DFT results

Compound & Symmetry & Functional & Remark & Result \\
\hline
BaPt2SnSb & P21/m & r²SCAN & - & unit cell volume 244.0 Å³; number of atoms in the cell 10 \\
cubic InMgF$_3$ (indium magnesium fluoride) & Pm$\bar{3}$m, No. 221 & LDA & - & unit cell volume (5 atoms) 63.67 Å³; volume per atom 12.73 Å³ \\
Ag7Zr6F31 & R-3 & PET-OMat-S (machine-learned potential) & - & unit cell volume (hexagonal axes, Z = 3) 1726 Å³; volume per atom 13.08 Å³ \\
ZrSe2 & I41/amd & rVV10 & - & unit cell volume 324.5 Å³; number of formula units Z 4 \\
rhombohedral intermetallic Pt$_3$CoAl$_4$ & R3, No. 146 & PET-OMat-S (machine-learned potential) & - & unit cell volume (hexagonal axes) 341.1 Å³; number of formula units Z 3; volume per atom 14.21 Å³ \\
hexagonal CsRbLa$_2$O$_4$ (cesium rubidium lanthanum oxide) & P$\bar{6}$m2, No. 187 & optB88-vdW & - & unit cell volume 163.7 Å³; number of formula units Z 1 \\
orthorhombic CoCuO$_4$ (cobalt copper oxide) & Cmmm, No. 65 & MACE-MPA-0 (machine-learned potential) & - & unit cell volume (12 atoms) 114.1 Å³ \\
ScGaO3 & R3c & PBE & - & unit cell volume (hexagonal axes, 30 atoms) 329.2 Å³; volume per atom 10.97 Å³ \\
tetragonal intermetallic FeIr$_2$Ga$_3$ & P4/mmm, No. 123 & vdW-DF2 & - & unit cell volume 89.22 Å³; number of atoms in the cell 6 \\
triclinic GaS$_2$ (gallium sulfide) & P$\bar{1}$, No. 2 & HSE06 & - & unit cell volume 159.7 Å³; number of atoms in the cell 6 \\
triclinic intermetallic Cu$_2$Au$_3$Sn & P1, No. 1 & PET-OMAD-S (machine-learned potential) & doubtful: the cells may differ in a second way, such as a distortion that only some of them made, so their differences needn't come from the stated change & unit cell volume (Z = 1) 97.19 Å³ \\
monoclinic PbTiO$_2$ (lead titanium oxide) & P2/m, No. 10 & r²SCAN+U+rVV10 & - & unit cell volume (Z = 20) 1232 Å³ \\
rhombohedral Ni$_5$P$_6$TeO$_{24}$ & R3, No. 146 & r²SCAN+U & - & unit cell volume (hexagonal axes, 108 atoms) 1281 Å³ \\
tetragonal NbO(PO$_4$) & - & r²SCAN & - & unit cell volume 168.8 Å³; number of formula units Z 2 \\
hexagonal InGaTe$_2$ (indium gallium telluride) & P$\bar{6}$m2, No. 187 & PBE+D4 & - & unit cell volume 259.8 Å³; number of formula units Z 2 \\
orthorhombic intermetallic WTi & Cmm2, No. 35 & PET-OMat-S (machine-learned potential) & - & unit cell volume 262.0 Å³; number of formula units Z 8 \\